Simulation summary

- rock-salt AgCl [Fm-3m]: DFT-PBEsol unit cell volume (Z = 4) 161.4 Å³, volume per atom 20.17 Å³
- triclinic Mn2CuAs2O8 [P-1]: PET-OMat-S (machine-learned potential) unit cell volume (Z = 1) 174.9 Å³, volume per atom 13.45 Å³
- orthorhombic Hf2ZnSn2 [Immm]: DFT-r2SCAN volume of the conventional unit cell (10 atoms) 209.8 Å³
- Sr2ZrFeO6 [Fm-3m]: DFT-r2SCAN conventional cell volume (40 atoms) 505.8 Å³, volume per atom 12.64 Å³
- orthorhombic Sr4Cu3Si [Pmm2]: r2SCAN+rVV10 unit-cell volume (8 atoms) 221.8 Å³
- monoclinic Ba2Zn2Al [C2/m]: SOGGA cell volume (Z = 2) 281.9 Å³
- rhombohedral In4GaAs2Sb3 [R3m]: PET-OMAD-S (machine-learned potential) unit cell volume (hexagonal axes) 924.4 Å³, number of formula units Z 3, volume per atom 30.81 Å³
- trigonal Sr3Pd2Zn2P4 [P-3m1]: DFT-r2SCAN unit cell volume (11 atoms) 235.1 Å³, volume per atom 21.37 Å³
- A15 V3Si [Pm-3n]: DFT-r2SCAN unit-cell volume (8 atoms) 102.3 Å³, volume per atom 12.79 Å³
- trigonal Hg3Zn3STe5 [P3m1]: PET-OMat-S+D3(BJ) (machine-learned potential) unit cell volume 360.8 Å³, number of formula units Z 1, volume per atom 30.06 Å³
- InRhTiO5 [P-1]: DFT-r2SCAN unit cell volume (Z = 2) 185.8 Å³, volume per atom 11.61 Å³
- rhombohedral Nb2W5 [R-3m]: DFT-PBEsol volume of the unit cell (hexagonal axes) 338.1 Å³, number of formula units Z 3
- hexagonal Y3Al [P63/mmc]: DFT-r2SCAN unit-cell volume (8 atoms) 220.8 Å³
- triclinic BaIn4 [P-1]: DFT-r2SCAN volume of the unit cell (Z = 2) 299.3 Å³, volume per atom 29.93 Å³
- monoclinic Ti2AgAl3 [P2/m]: SevenNet-l3i5 (machine-learned potential) unit cell volume (6 atoms) 98.68 Å³, volume per atom 16.45 Å³
- tetragonal LiCu2SbS4 [I-4]: PET-OMat-S (machine-learned potential) unit cell volume 325.8 Å³, number of formula units Z 2
- tetragonal Hg2SSe [P-4m2]: WC cell volume 219.0 Å³, number of atoms in the cell 8
- tetragonal ScCoAl4Si [P4/mmm]: DFT-r2SCAN unit cell volume (7 atoms) 108.1 Å³
- hexagonal TaNiP [P-62m]: DFT-r2SCAN unit cell volume (9 atoms) 115.6 Å³, volume per atom 12.85 Å³
- Pt5TlPb [P4/mmm]: PET-MAD-S 1.6 (machine-learned potential) volume of the conventional unit cell 129.7 Å³, number of formula units Z 1
- monoclinic Al5In3N8 [Cm]: DFT-PBE volume of the unit cell 398.7 Å³, number of formula units Z 2
- tetragonal WMn2Pt [P4/mmm]: MACE-MPA-0 (machine-learned potential) conventional cell volume (4 atoms) 55.39 Å³
- tetragonal LiAlSe2 [I-42d]: DFT-HSE06 cell volume 369.7 Å³, number of formula units Z 4, volume per atom 23.11 Å³
- monoclinic LaYNb2O8 [C2]: DFT-PBE cell volume (24 atoms) 324.3 Å³